Formula  Space group  Method  Result  measured
monoclinic MnCuBr5  C2/c  r2SCAN+U+rVV10  E_hull 90 meV atom⁻¹; DOS at EF 0.33 per eV per atom; Sommerfeld constant without mass enhancement 5.39 mJ/(mol K²); crystallographic density Dx 4.57 g/cm3  -
orthorhombic GaPd3Sr4  Pmm2  r2SCAN  E_hull 33 meV atom⁻¹; cohesive energy 3.37 eV/atom; DOS at EF 0.38 per eV per atom; Sommerfeld constant without mass enhancement 7.28 mJ/(mol K²); crystallographic density Dx 5.38 g/cm3  -
rhombohedral IrNi2La  R3m  r2SCAN  E_hull 80 meV atom⁻¹; cohesive energy 5.47 eV/atom; DOS at EF 0.65 per eV per atom; Sommerfeld constant without mass enhancement 6.16 mJ/(mol K²); crystallographic density Dx 9.87 g/cm3; E_form (SOC) -0.378 eV/atom  -
FrPtP  P21/c  r2SCAN+rVV10  E_hull 0.0 meV atom⁻¹; DOS at EF 0.18 per eV per atom; Sommerfeld constant without mass enhancement 1.26 mJ/(mol K²); crystallographic density Dx 8.63 g/cm3; E_form (SOC) -0.647 eV/atom  -
orthorhombic Nb2TaTi6  Ibam  r2SCAN  E_hull 67 meV atom⁻¹; cohesive energy 5.37 eV/atom; DOS at EF 0.99 per eV per atom; Sommerfeld constant without mass enhancement 20.88 mJ/(mol K²); crystallographic density Dx 6.82 g/cm3; E_form (SOC) 0.064 eV/atom  -
tetragonal Mn2LaBaS5  P4/mmm  r2SCAN  E_hull 19 meV atom⁻¹; cohesive energy 4.77 eV/atom; DOS at EF 0.09 per eV per atom; Sommerfeld constant without mass enhancement 1.89 mJ/(mol K²); crystallographic density Dx 4.38 g/cm3  -
rhombohedral InScTe2  R3m  r2SCAN+rVV10  E_hull 35 meV atom⁻¹; cohesive energy 3.94 eV/atom; DOS at EF 0.08 per eV per atom; Sommerfeld constant without mass enhancement 0.76 mJ/(mol K²); crystallographic density Dx 5.67 g/cm3; E_form (SOC) -0.966 eV/atom  -
orthorhombic Ga5Pd6Mn  Cmmm  r2SCAN  E_hull 65 meV atom⁻¹; cohesive energy 4.07 eV/atom; DOS at EF 0.34 per eV per atom; Sommerfeld constant without mass enhancement 9.7 mJ/(mol K²); crystallographic density Dx 9.90 g/cm3  -
tetragonal ScYAs2  P4/mmm  r2SCAN  E_hull 48 meV atom⁻¹; cohesive energy 5.13 eV/atom; DOS at EF 0.09 per eV per atom; Sommerfeld constant without mass enhancement 0.80 mJ/(mol K²); crystallographic density Dx 5.18 g/cm3  -
monoclinic TcSr2BaO6  Pc  r2SCAN  E_hull 19 meV atom⁻¹; cohesive energy 5.46 eV/atom; DOS at EF 0.11 per eV per atom; Sommerfeld constant without mass enhancement 2.6 mJ/(mol K²); crystallographic density Dx 5.56 g/cm3  -
orthorhombic SnSb2Te4  Cmcm  r2SCAN+rVV10  E_hull 57 meV atom⁻¹; cohesive energy 2.84 eV/atom; DOS at EF 0.005 per eV per atom; Sommerfeld constant without mass enhancement 0.077 mJ/(mol K²); crystallographic density Dx 6.29 g/cm3; E_form (SOC) -0.110 eV/atom  SnSb2Te4 (R-3m): formation enthalpy = -140.4 kJ/mol (298 K, EMF); SnSb2Te4 (trigonal, R-3m): density = 6.493 g/cm³ (calculated from lattice parameters)
monoclinic Ga2In4Sr3  C2/m  r2SCAN  E_hull 74 meV atom⁻¹; cohesive energy 2.84 eV/atom; DOS at EF 0.33 per eV per atom; Sommerfeld constant without mass enhancement 7.02 mJ/(mol K²); crystallographic density Dx 5.53 g/cm3  -
tetragonal IrCa2Ge2  P4/mbm  r2SCAN  E_hull 55 meV atom⁻¹; cohesive energy 4.51 eV/atom; DOS at EF 0.31 per eV per atom; Sommerfeld constant without mass enhancement 3.70 mJ/(mol K²); crystallographic density Dx 6.84 g/cm3; E_form (SOC) -0.696 eV/atom  -
VCr3Ga2C2  P3m1  r2SCAN  E_hull 24 meV atom⁻¹; cohesive energy 4.72 eV/atom; DOS at EF 0.58 per eV per atom; Sommerfeld constant without mass enhancement 10.96 mJ/(mol K²); crystallographic density Dx 6.70 g/cm3  -
monoclinic Fe2Sc2Si2C  C2/m  r2SCAN  E_hull 0.0 meV atom⁻¹; cohesive energy 5.49 eV/atom; DOS at EF 0.36 per eV per atom; Sommerfeld constant without mass enhancement 5.88 mJ/(mol K²); crystallographic density Dx 4.71 g/cm3  -
MgRhGa4  Pmma  r2SCAN  E_hull 31 meV atom⁻¹; cohesive energy 3.44 eV/atom; DOS at EF 0.21 per eV per atom; Sommerfeld constant without mass enhancement 3.06 mJ/(mol K²); crystallographic density Dx 6.66 g/cm3  -
cubic AlMoNbHf  F-43m  r2SCAN  E_hull 100 meV atom⁻¹; cohesive energy 5.74 eV/atom; DOS at EF 0.10 per eV per atom; Sommerfeld constant without mass enhancement 0.96 mJ/(mol K²); crystallographic density Dx 9.30 g/cm3; E_form (SOC) -0.238 eV/atom  -
rhombohedral Sn4Ti6Pa  R-3m  r2SCAN  E_hull 0.0 meV atom⁻¹; cohesive energy 4.72 eV/atom; DOS at EF 0.62 per eV per atom; Sommerfeld constant without mass enhancement 16.2 mJ/(mol K²); crystallographic density Dx 7.42 g/cm3; E_form (SOC) -0.400 eV/atom  -
rhombohedral Sn2Zn2Mg2Ca  R-3m  r2SCAN  E_hull 101 meV atom⁻¹; cohesive energy 2.41 eV/atom; DOS at EF 0.18 per eV per atom; Sommerfeld constant without mass enhancement 2.94 mJ/(mol K²); crystallographic density Dx 4.82 g/cm3; E_form (SOC) -0.275 eV/atom  -
orthorhombic IrCoY6  Pmc2_1  r2SCAN  E_hull 18 meV atom⁻¹; cohesive energy 4.88 eV/atom; DOS at EF 0.96 per eV per atom; Sommerfeld constant without mass enhancement 18.16 mJ/(mol K²); crystallographic density Dx 6.07 g/cm3; E_form (SOC) -0.308 eV/atom  -
monoclinic PtSr2GeN  P2_1/m  r2SCAN  E_hull 86 meV atom⁻¹; cohesive energy 4.40 eV/atom; DOS at EF 0.37 per eV per atom; Sommerfeld constant without mass enhancement 4.40 mJ/(mol K²); crystallographic density Dx 6.57 g/cm3; E_form (SOC) -0.790 eV/atom  -
orthorhombic Np2CoRbS4  Cmcm  r2SCAN  E_hull 31 meV atom⁻¹; cohesive energy 4.95 eV/atom; DOS at EF 0.20 per eV per atom; Sommerfeld constant without mass enhancement 3.84 mJ/(mol K²); crystallographic density Dx 6.33 g/cm3; E_form (SOC) -1.649 eV/atom  -
tetragonal Nb2Ti3  I4/mmm  r2SCAN  E_hull 78 meV atom⁻¹; cohesive energy 5.31 eV/atom; DOS at EF 1.21 per eV per atom; Sommerfeld constant without mass enhancement 14.25 mJ/(mol K²); crystallographic density Dx 6.16 g/cm3  -
ScZrCoSi2  C2/m  r2SCAN  E_hull 0.0 meV atom⁻¹; cohesive energy 5.62 eV/atom; DOS at EF 0.43 per eV per atom; Sommerfeld constant without mass enhancement 5.10 mJ/(mol K²); crystallographic density Dx 5.25 g/cm3  -
Pt8Ag  P-31m  r2SCAN  E_hull 36 meV atom⁻¹; cohesive energy 5.35 eV/atom; DOS at EF 1.44 per eV per atom; Sommerfeld constant without mass enhancement 30.51 mJ/(mol K²); crystallographic density Dx 19.94 g/cm3; E_form (SOC) 0.018 eV/atom  -
tetragonal W3V4  I4/mmm  r2SCAN  E_hull 17 meV atom⁻¹; cohesive energy 6.14 eV/atom; DOS at EF 1.03 per eV per atom; Sommerfeld constant without mass enhancement 17.01 mJ/(mol K²); crystallographic density Dx 12.48 g/cm3; E_form (SOC) -0.046 eV/atom  -
tetragonal SnRu5Ta2B2  P4/mbm  r2SCAN  E_hull 0.0 meV atom⁻¹; cohesive energy 6.80 eV/atom; DOS at EF 0.29 per eV per atom; Sommerfeld constant without mass enhancement 6.8 mJ/(mol K²); crystallographic density Dx 12.57 g/cm3; E_form (SOC) -0.491 eV/atom  -
Sn3Se3S  P21/m  r2SCAN+rVV10  E_hull 34 meV atom⁻¹; cohesive energy 3.53 eV/atom; DOS at EF 0.02 per eV per atom; Sommerfeld constant without mass enhancement 0.35 mJ/(mol K²); crystallographic density Dx 5.66 g/cm3; E_form (SOC) -0.439 eV/atom  -
tetragonal ZnNi2Fe  P4/mmm  r2SCAN  E_hull 27 meV atom⁻¹; cohesive energy 4.01 eV/atom; DOS at EF 0.50 per eV per atom; Sommerfeld constant without mass enhancement 4.68 mJ/(mol K²); crystallographic density Dx 8.67 g/cm3  -
rhombohedral UNH  R-3m  r2SCAN  E_hull 0.0 meV atom⁻¹; cohesive energy 5.36 eV/atom; DOS at EF 0.44 per eV per atom; Sommerfeld constant without mass enhancement 3.09 mJ/(mol K²); crystallographic density Dx 10.7 g/cm3; E_form (SOC) -1.192 eV/atom  -
Ba4Y2Cu6NiO15  Cm  r2SCAN+U  E_hull 17 meV atom⁻¹; DOS at EF 0.16 per eV per atom; Sommerfeld constant without mass enhancement 10.6 mJ/(mol K²); crystallographic density Dx 6.26 g/cm3  -
orthorhombic Pd3RhMn4  Pmmm  r2SCAN  E_hull 6 meV atom⁻¹; cohesive energy 4.35 eV/atom; DOS at EF 0.37 per eV per atom; Sommerfeld constant without mass enhancement 6.96 mJ/(mol K²); crystallographic density Dx 9.17 g/cm3  -